Compound, Symmetry, Functional, Result
C14H14N4O4, P-1, r2SCAN+D3(BJ), unit cell volume (Z = 1) 329.0 Å³; volume per atom 9.140 Å³
Cu6GaGe, Pmm2, DFT-PBEsol, volume of the unit cell 97.10 Å³; number of atoms in the cell 8